First-principles data

crystal & space group & functional & result \\
\hline
orthorhombic ZnAu2Br3Cl & No. 46 & r²SCAN+rVV10 & unit cell volume 778.1 Å³; number of atoms in the cell 28 \\
YNbV5Sn6 & Cmm2 & PET-OMAD-S (machine-learned potential) & unit cell volume (Z = 2) 480.2 Å³; volume per atom 18.47 Å³ \\
CoNiCu2 & Imm2 & PET-OMat-S (machine-learned potential) & unit cell volume (Z = 2) 90.26 Å³ \\
Ti2Ag5 & R-3m & EAM (force field) & unit cell volume (hexagonal axes) 365.6 Å³; number of formula units Z 3 \\
orthorhombic MgCdO2 & No. 59 & BEEF-vdW & unit cell volume 95.00 Å³; number of atoms in the cell 8 \\
cubic TaAgCu2 & No. 225 & SCAN & unit cell volume 224.1 Å³; number of atoms in the cell 16 \\
orthorhombic Pd6Pt2In & No. 71 & r2SCAN & unit cell volume 277.2 Å³; number of formula units Z 2; volume per atom 15.40 Å³ \\
monoclinic InSn2Te3 & No. 12 & PBEsol & unit cell volume (Z = 2) 365.0 Å³ \\